Q: What does r2SCAN meta-GGA give for CrAu3 in I4/mmm?
A: The E_form is -0.1 eV per atom.

Task: estimate the r²SCAN with HSE06 band edges result for a Ga vacancy defect (Vac_Ga) in ZnGaON in Pca2₁, no. 29 (reservoirs: phases into which the host would decompose) (remark: further charges may be stable).
Answer: ΔE_f(q = +3) with the Fermi energy at the VBM 3.15 eV, ΔE_f(q = +2) with the Fermi energy at the VBM 4.41 eV, ΔE_f(q = +1) with the Fermi energy at the VBM 5.22 eV, ΔE_f(q = 0) with the Fermi energy at the VBM 6.83 eV, ΔE_f(q = -1) with the Fermi energy at the VBM 8.43 eV and ΔE_f(q = -2) with the Fermi energy at the VBM 10.80 eV

Q: What does r²SCAN+rVV10 give for Fr₄InSbCl₁₂ in P4/mmm, no. 123?
A: The principal component of the electric field gradient at the francium site is -6.72 ×10²¹ V/m², the η_Q(Fr) is 0.37, the principal component of the electric field gradient at the indium site is 1.21 ×10²¹ V/m², the η_Q(In) is 0.00, the magnitude of the In quadrupole coupling constant is 22.6 MHz and the highest NQR transition frequency for In is 3.77 MHz.

Task: estimate the r2SCAN meta-GGA result for Ni₃ZnB₂ in C2/m, no. 12.
Answer: calculated band gap 0.0 eV

Task: estimate the r²SCAN+rVV10 result for C₁₂H₁₀Br₆CuN₂O₂ in P2₁/c, no. 14.
Answer: saturation magnetization 0.025 T

Q: What does HSE06 hybrid DFT give for Co₃IrPt₄ in Pmma, no. 51?
A: The calculated band gap is 0.0 eV.

Task: estimate the rev-vdW-DF2 result for MoWV₈ in P1̄, no. 2.
Answer: electronic DOS in a window of about ±0.4 eV centered on the Fermi energy 1.367 states/eV per atom

Task: estimate the r²SCAN+rVV10 result for V₃B₂ (100) on a Bi₂Te₃ (0001) substrate.
Answer: shortest interfacial contact distance 2.23 angstrom

Q: What does DFT (PBEsol) give for Zn₂VSe₂S₂ in P4̄, no. 81 (2/2 superlattice)?
A: The calculated band gap is 0.0 eV.

Q: What does r2SCAN meta-GGA give for SrZrF6 in Fm-3m?
A: The E_form is -4.1 eV per atom.

Q: What does r2SCAN meta-GGA give for Ag₂ZnGa₆ in C2/m, no. 12?
A: The average Ag Bader charge is -0.17 e, the average Zn Bader charge is 0.16 e and the average Ga Bader charge is 0.03 e.

Task: estimate the PET-OMat-S (machine-learned potential) result for In₅SnSb₃Te in P1, no. 1 (-1.2% uniaxial strain parallel to [010]).
Answer: E_strained − E_unstrained 0.655 meV atom⁻¹ and uniaxial stress (tension positive) -0.471 GPa

Task: estimate the HSE12 result for Ba₂MgZnN in P4/mmm, no. 123.
Answer: cell volume per atom 28 Å³ per atom

Task: estimate the r²SCAN with HSE06 band edges result for F on O's site in CaGe(BO3)2 in R-3 (in the growth that favours it most).
Answer: defect formation energy with E_F halfway between the VBM and CBM 1.28 eV

Q: What does r2SCAN meta-GGA give for Na4GaI5 in I4/m?
A: The lowest ω_opt(Γ) (< 0 if imaginary) is 32.73 cm^-1, the relative permittivity ε_r (electronic contribution, averaged over directions) is 3.895, the static refractive index n(0) averaged over directions is 1.974 and the Δn (n_e − n_o) is 0.111.

Q: What does DFT (PBEsol) give for a substitutional Sn impurity at the As site (Sn_As) (site 2 of 2) in In₄As₃Sb in P4̄m2, no. 115 (site fraction 1/12) (remark: doubtful)?
A: The total spin moment per cell is 0.487 μ_B and the highest spin moment of any atom is 0.079 μ_B.

Q: What does r²SCAN with HSE06 band edges give for a substitutional Sn impurity at the In site (Sn_In) in CrVO4-type indium orthovanadate?
A: The emission FWHM at 300 K for hole capture in charge state 0 is 0.46 eV.

Task: estimate the r2SCAN meta-GGA result for a substitutional Fe impurity at the Co site (Fe_Co) (site 1 of 3) in UCo₃ in C2/m, no. 12 (site fraction 1/27).
Answer: length of lattice vector a 8.182 angstrom, b-axis lattice constant 4.724 angstrom, lattice constant c 8.423 angstrom, mean distance between the dopant and its 6 nearest neighbours 2.451 angstrom and relative change in volume per atom 0.005 %

Task: estimate the r2SCAN meta-GGA result for LiNpSb₂ in P4/nmm, no. 129.
Answer: E_form -0.8 eV per atom

Q: What does r²SCAN with HSE06 band edges give for a Ga-on-Al antisite (Ga_Al) in GaAl₃P₄ in P4̄3m, no. 215 (in the growth limit that most favours this defect)?
A: The ΔE_f(q = 0) with the Fermi energy at the VBM is 0.01 eV.

Q: What does r²SCAN+U give for Ba₃MnSb₂O₉ in P3̄m1, no. 164?
A: The asymptotic Curie temperature is -111 K.

Q: What does r2SCAN meta-GGA give for BaMg2NiZn in P4/mmm?
A: The saturation magnetization is 0.032 T and the P(E_F) is 36 %.

Task: estimate the HSE06 hybrid DFT result for K₂Ho₂PaS₆ in C2/m, no. 12 (remark: 4f levels left out).
Answer: calculated direct band gap 1.97 eV

Q: What does r2SCAN meta-GGA give for the (010) facet of La₂CP in P1, no. 1 (P termination above 2 La and CP)?
A: The work function φ is 2.8 eV.

Task: estimate the r²SCAN+U result for MnSi(BO₃)₂ in R3̄, no. 148 (calculated at 300 K).
Answer: lattice thermal conductivity along the a axis within a single 100 nm grain 12 W m-1 K-1, intragrain lattice thermal conductivity along b for a grain size of 100 nm 12 W m-1 K-1 and lattice thermal conductivity along the c axis within a single 100 nm grain 5.6 W m-1 K-1

Task: estimate the HSE06 hybrid DFT result for a substitutional Zr impurity at the Al site (Zr_Al) in a-Hf₁₂.₅Al₂₅O₆₂.₅ (remark: this method failed its lab check; a learned potential made the glass).
Answer: CTL standard deviation across sites, (+1/0), relative to E_VBM 0.17 eV, CTL standard deviation across sites, (0/-1), relative to E_VBM 0.27 eV and CTL standard deviation across sites, (+1/-1), relative to E_VBM 0.15 eV

Task: estimate the HSE06 hybrid DFT result for RuIrO4 in Cmmm.
Answer: largest magnitude of the magnetisation integrated over one Ru-centred atomic sphere 1.01 μ_B and largest magnitude of the magnetisation integrated over one Ir-centred atomic sphere 0.35 μ_B

Task: estimate the r²SCAN+rVV10 result for I4/mmm TiGa3(001) on P63mc BeO(10-10) (remark: this method failed a lab check: work of separation).
Answer: ideal work of separation 0.80 J/m^2

Task: estimate the HSE06 hybrid DFT result for BaMgSnS₄ in Fdd2, no. 43.
Answer: calculated direct band gap 3.69 eV, calculated electronic band gap E_g with SOC included 3.66 eV and calculated lowest direct energy gap with spin–orbit effects 3.66 eV

Task: estimate the r2SCAN meta-GGA result for La₄Pt₂Au in I4₁/amd, no. 141.
Answer: La 5d projected DOS at the Fermi level (states/eV per La atom) 1.30, La 4f projected DOS at the Fermi level (states/eV per La atom) 0.15, Pt 5d projected DOS at the Fermi level (states/eV per Pt atom) 0.13 and Au 5d projected DOS at the Fermi level (states/eV per Au atom) 0.067

Task: estimate the r²SCAN+rVV10 with HSE06 band edges result for PtSeS on HfSeS.
Answer: conduction band offset of PtSeS with respect to HfSeS 0.129 eV

Task: estimate the r²SCAN+rVV10 result for amorphous 38.7SiO₂–7.5La₂O₃–53.8TeO₂ (mol%) (remark: a learned potential made the glass).
Answer: electronic dielectric constant 3.58 and zero-frequency dielectric constant 13.8